crystal; symmetry; method; remark; result
SmMg2H7; P4_12_12; r²SCAN; signs depend on the cell's orientation; EO coefficient r41 0.69 pm/V
Fe7Si2O12; C2/c; HSE06; -; theoretical smallest direct gap 0.91 eV
AgIn3P2Te2; P-4m2; r²SCAN; -; "lattice thermal conductivity along the a axis at 300 K from the Boltzmann transport equation with r2SCAN 3.14 W/(m K); component of the lattice thermal conductivity tensor along b at 300 K (DFT-r2SCAN, BTE) 3.14 W/(m K); r2SCAN BTE lattice thermal conductivity along c at 300 K 1.38 W/(m K); phonon mean free path at 50% cumulative lattice thermal conductivity at 300 K (BTE, r2SCAN) 21.3 nm; κL (avg., isotopically pure, 300 K, r2SCAN-BTE) 2.56 W/(m K); τ_4ph⁻¹/τ_tot⁻¹ for heat-carrying modes (r2SCAN-BTE, T = 300 K) 26.9 %"
CaLaPTe; R3m; r2SCAN+rVV10; without LO-TO splitting; top zone-centre optical mode 239 cm^-1
Cs2NiI4; Cmmm; r2SCAN+U+rVV10 shifted to the HSE06 gap; -; "theoretical excess of the optical onset over the energy gap 0.12 eV; direct absorption edge (α = 10 μm⁻¹) 2.34 eV; α_direct at λ = 589 nm 0.00 per μm; ideal PCE at 0.5 μm absorber thickness (direct transitions only) 16.1 %"
Hf3Zn3N; Fd-3m; r²SCAN; metallic, and in good metals electrons carry most of the heat; "B/G 1.58; longitudinal wave speed cL 4.87 km s⁻¹; speed of sound (transverse waves) 2.86 km s⁻¹; average sound velocity 3.17 km s⁻¹; characteristic Debye temperature Θ 380 K; amorphous limit of the lattice thermal conductivity 0.96 W/(m K)"
Sr2Pd4ZnSn3; P-4m2; r²SCAN; -; "minimum palladium–tin bond distance d_min 2.64 Å; minimum palladium–zinc bond distance d_min 2.64 Å; minimum strontium–palladium bond distance d_min 3.50 Å"
LaMg2VN4; Pmn2_1; r²SCAN; -; εs 14.9